Calculated properties

1. Nb₄Ti (space group I4/m): DFT (r2SCAN) logarithmic average phonon frequency ω_log in r2SCAN 12.8 meV, clean-limit London penetration depth (r2SCAN) 55 nm, ξ_clean 8 nm, superconducting gap variation over the Fermi surface (r2SCAN) 24 %, λ⟨ω²⟩ (r2SCAN) 414 meV²